DFT results

Formula; Space group; System; Functional; Remark; Result; expt.
MnTe6O13; R-3, No. 148; T/K = 300; r²SCAN+U; -; "50% quantile of the κL-weighted phonon frequency distribution 32 cm-1; 90% quantile of the κL-weighted phonon frequency distribution 166 cm-1"; -
Cu2ZnSnS4 (CZTS); P-42c, No. 112; Zn_i^{0}, supercell of 32 atoms; GW (G₀W₀@HSE06); -; "calculated largest Eg near the Fermi energy 0.843 eV; calculated energy separation between the highest filled and lowest empty states 0.843 eV"; -
Y5NbMo2O16 (yttrium niobium molybdenum oxide); P2/c, No. 13; -; r²SCAN; -; B0 124 GPa; -
Y2VAsO8; I-4m2, No. 119; -; LDA; -; static dielectric constant ε0 10.1; -
Ta2VC2; C2/m; (20-1) surface, ending in Ta2C2 over V; r²SCAN; -; WF 3.92 eV; -
NdCBr; C2/m, No. 12; -; vdW-DF-cx; -; ΔEf -1.11 eV/atom; -
YbCN3H3; P63/m, No. 176; -; r²SCAN; -; "R at λ = 450 nm 9 %; R at λ = 550 nm 7 %; R at λ = 633 nm 18 %; R at λ = 650 nm 19 %"; -
CaEuMg4Cu4; P-1; -; HSE; -; magnetization M 0.72 Bohr magnetons per atom; -
In3Ga4NAs6; Cm, No. 8; -; GGA-PBEsol; -; lowest ω_opt(Γ) (< 0 if imaginary) 44.18 cm-1; -
layered lithium cobalt oxide; -; -; r²SCAN; -; "mass density 5.12 g cm⁻³; formation energy with respect to competing phases -52 meV/atom; atomization energy per atom 4.75 eV/atom"; density 5.1 g/cm³
PbPt(SO4)2; C2/m; -; r²SCAN; -; effective mass of electrons 2.00 m₀; -
Ag2InBS4; I-4, No. 82; Co_In; r²SCAN with HSE06 band edges; -; "E_ZPL (electron capture, initial charge 0) 1.32 eV; structural relaxation energy after a defect of charge 0 captures an electron 0.13 eV; free-to-bound emission peak (radiative electron capture, initial q = 0) 1.19 eV; emission bandwidth at room temperature for electron capture by a center of charge 0 0.19 eV"; -
Ra2SrS3 (radium strontium sulfide); P-3m1, No. 164; -; r²SCAN+rVV10; -; "⟨q_Bader⟩(Ra) 1.48 e; ⟨q_Bader⟩(Sr) 1.54 e; ⟨q_Bader⟩(S) -1.50 e"; -
fcc Co (110)/cubic PbSe (110) interface; -; -; r²SCAN+rVV10; this method failed a lab check: work of separation; work of separation 1.81 J/m²; -
Mn2Se3; R-3m; -; r²SCAN+rVV10; -; Fermi-level density of states 0.23 per eV per atom; -
trigonal PtSe2 (0001)/hexagonal InGaO3 (0001); -; -; r²SCAN+rVV10 with HSE06 band edges; this method failed a lab check: a barrier's change between two metals on one substrate; "n-type Schottky barrier height 0.61 eV; p-type Schottky barrier height 2.69 eV"; -
Ag3CdF6 (silver cadmium fluoride); P21/c, No. 14; -; r²SCAN; -; calculated smallest direct gap 0.34 eV; -
Ag2RhF6 (silver rhodium fluoride); P21/c, No. 14; -; r²SCAN; -; "average QTAIM atomic volume of Ag 19.0 Å³; average QTAIM atomic volume of Rh 11.0 Å³; average QTAIM atomic volume of F 14.1 Å³"; -
Ca3Rh8B6 (calcium rhodium boride); Fmmm, No. 69; -; r²SCAN; -; "resistivity ρa at room temperature 23 micro-ohm cm; 300 K resistivity in the b direction 24 micro-ohm cm; ρc(300 K) 32 micro-ohm cm"; -
CH3CeO7S; P43, No. 78; -; r²SCAN+U shifted to the HSE06 gap; -; "ordinary refractive index at 589 nm 1.63; refractive index for 589 nm light polarised parallel to the c-axis 1.61"; -
CsTl2PuCl6; P21/c; -; r²SCAN+U; -; on-site magnetic moment m_Pu 4.72 μ_B; -
Mg3Rh2Zn4 intermetallic; C2/m, No. 12; -; r²SCAN; -; "hyperbolic bandwidth 0.00 eV; average interband dielectric loss factor ε″ over the 800–2500 nm band 32"; -
BaCaZrPbO6; C2/m, No. 12; 2/2 superlattice; SevenNet-l3i5 (machine-learned potential); -; B0 122 GPa; -
cubic LuPd (110)/tetragonal ZnGeP2 (110) interface; -; -; r²SCAN+rVV10; -; "minimum distance across the interface d_min 2.59 Å; interfacial dipole energy -1.24 eV"; -
TiNi2Cu intermetallic; Pmmn, No. 59; -; r²SCAN; -; "1D u_rms(Ti) at 298 K 0.070 Å; 1D u_rms(Ni) at 298 K 0.072 Å; 1D u_rms(Cu) at 298 K 0.072 Å"; -
NaCl-type lanthanum bismuthide; -; -; HSE06 + spin-orbit coupling; -; "Seebeck coefficient at zero doping and T = 300 K -10 μV/K; Seebeck coefficient at zero doping and T = 600 K -18 μV/K; Seebeck coefficient at zero doping and T = 900 K -21 μV/K"; -
P42/mnm MgF2(110) on Fm-3m HfO2(110), fit 3; -; -; r²SCAN+rVV10 with HSE06 band edges; -; "band offset VBM(film) − VBM(substrate) -2.27 eV; band offset CBM(film) − CBM(substrate) 1.93 eV"; -
Y3InN (yttrium indium nitride); Pm-3m, No. 221; N_i; r²SCAN; -; "interstitial nitrogen binding energy 1.45 eV; lattice volume expansion due to a single nitrogen interstitial 5.7 Å³; change in total magnetic moment of the cell on adding one N atom 0.00 μ_B"; -
Cs2Li3GaO4 (cesium lithium gallium oxide); Ibam, No. 72; (011)-oriented surface, Li termination above O, from the bulk band edges; HSE; -; CBM depth below vacuum -1.31 eV; -
Na2ZnSi3O8; P21, No. 4; wavelength: 193, thickness: 2000, diameter: 80, bias: 5, gap: HSE06, bands: semilocal, hole mobility: 0.27; a photodiode's simulation (drift-diffusion from r²SCAN and HSE06, with an input set by hand); with an input set by hand; "photodiode f_3dB 1.60 GHz; photodiode quantum efficiency (QE) at 193 nm 99 %; bandwidth-efficiency product 1.59 GHz; saturation photocurrent density 51.1 A/cm²"; -
TiMoGeC3; P3m1; -; MS-B86bl; -; D(E) averaged from about 0.4 eV below to about 0.4 eV above EF 0.176 states/eV per atom; -
LiWO3 (lithium tungsten oxide); R3c, No. 161; -; r²SCAN+rVV10; -; magnetization M 0.00 Bohr magnetons per atom; -